DFT results

| crystal | space group | functional | energy above hull [meV/atom] | cohesive energy [eV/atom] | density [g/cm³] |
|---|---|---|---|---|---|
| CuZn(SO4)2 | P2_1/c, no. 14 | r²SCAN | 0.0 | 4.24 | 3.87 |